First-principles data

Compound	Symmetry	Functional	Result
TaSb	P63/mmc	PET-OMat-S (machine-learned potential)	volume of the unit cell 92.83 Å³; number of atoms in the cell 4
C15 LaRu<sub>2</sub>	Fd-3m, cubic	SevenNet-0 (machine-learned potential)	cell volume V 461.2 Å³; number of atoms in the cell 24
Ca<sub>2</sub>CdCuGa<sub>6</sub>	C222, orthorhombic	DFT (r2SCAN)	volume of the unit cell (20 atoms) 389.6 Å³
BaIn3	Cmcm	DFT (r2SCAN)	unit-cell volume 495.2 Å³; number of atoms in the cell 16; volume per atom 30.95 Å³